Hg3Tb in P63/mmc
functional: DFT-r2SCAN
cell volume V (Z = 2): 186.8 Å³

MoNa3O3F3 in R3
functional: DFT-r2SCAN
unit cell volume (hexagonal axes, Z = 3): 393.6 Å³
volume per atom: 13.12 Å³

Zn2Na2PAs in P-6m2
functional: vdW-DF3-opt1
volume of the conventional unit cell: 122.5 Å³
number of atoms in the cell: 6

cubic TiBaO3
functional: r²SCAN+rVV10
volume of the unit cell (Z = 1): 63.15 Å³

KNaAu4 in F-43m
functional: DFT-r2SCAN
unit-cell volume: 509.8 Å³
number of formula units Z: 4

V6BaK4O18 in R3c
functional: DFT-r2SCAN
unit cell volume (hexagonal axes, Z = 6): 2995 Å³

GaInCuAuSe4 in I-4
functional: DFT-HSE06
unit cell volume (16 atoms): 395.1 Å³

KY2AgS4 in Cmcm
functional: DFT-r2SCAN
cell volume V (32 atoms): 767.4 Å³